magnesium cadmium mercury telluride (MgCd2Hg2Te5) in Imm2; evGW0@r²SCAN; calculated band gap 1.09 eV
rubidium americium oxide (RbAmO2) in P63/mmc; r2SCAN; calculated band gap with spin-orbit coupling 0.00 eV
Zn2Sr2O2TeS in P3m1; r²SCAN shifted to the HSE06 gap + SOC; calculated onset above band gap 1.82 eV; onset of direct absorption at 10 per μm 3.86 eV; direct absorption at 589 nm 0.14 per μm; efficiency of an ideal solar cell 0.5 μm thick by direct absorption 3.9 %
intermetallic NbV5Ir2 in P-4m2; r2SCAN; shear modulus 126 GPa; Young's modulus 324 GPa; Poisson ratio 0.28; density 10.8 g/cm³; hydrostatic bulk modulus 250 GPa; universal anisotropy index 0.27
intermetallic Mg6AuBi2 in P-62m; HISS; density of states within about 0.2 eV of the Fermi level 0.140 states/eV per atom
La2YInO in P4/mmm; r²SCAN+rVV10; resistivity times mean free path along worst axis 16.7 ×10⁻¹⁶ Ω m²
zinc lead oxide (Zn2PbO4) in Fd-3m; AM05; volume 12.3 Å³/atom
intermetallic TiMnIrGa in I-4m2; r2SCAN; field gradient Vzz (Ti) -0.39 ×10²¹ V/m²; field gradient's asymmetry (Ti) 0.96; quadrupole coupling size (Ti) 2.35 MHz; highest NQR line (Ti) 0.454 MHz; field gradient's asymmetry (Mn) 0.00